Compound; Symmetry; System; Theory; Remark; Highest-frequency Γ mode without LO–TO splitting [cm⁻¹]
wolframite-type ScTaO4; P2/c; -; PBEsol; without LO-TO splitting; 816
ordered Mg0.4Cd0.6Se0.6Te0.4; R3m; -1.2% uniaxial strain along [0001]; SevenNet-0 (machine-learned potential); without LO-TO splitting; 284
TeO3; Pnnm; -; rVV10; without LO-TO splitting; 724
ordered Ga0.25Al0.75P0.25Sb0.75; R3m; -; PET-OMAD-S (machine-learned potential); without LO-TO splitting; 411
Mo4SiO8; F-43m; -; r²SCANh; without LO-TO splitting; 799
W2CoPd4Cu; P4/mmm; -; EAM (force field); without LO-TO splitting; 225
Sr2BaAs4; Fdd2; -; r²SCAN+rVV10; without LO-TO splitting; 239
Ni2PdMoGe2; P4mm; -1.5% uniaxial strain along [001], other dimensions held; r²SCAN; without LO-TO splitting; 292
RhCoCa3O6; P-1; -; r²SCAN+U; without LO-TO splitting; 662
TiGeO4; I41/a; -; SevenNet-0 (machine-learned potential); without LO-TO splitting; 738
SiSe2F5; C2/m; +1.5% shear strain between [100] and [010]; r²SCAN+D3(BJ); without LO-TO splitting; 829
ordered BaSr0.5Ca3.5Zn; I4mm; -; PET-OMat-S (machine-learned potential); without LO-TO splitting; 164